{"compound": "Ir4ScLa2Ge3", "space_group": "P-4m2", "method": "r2SCAN", "computed band gap including spin-orbit coupling [eV]": 0.00}
{"compound": "BaLi2GeTeS3", "space_group": "Cm", "method": "r2SCAN+rVV10", "Vzz(Te) [×10²¹ V/m²]": 49.1, "(Vxx − Vyy)/Vzz at the Te site": 0.03}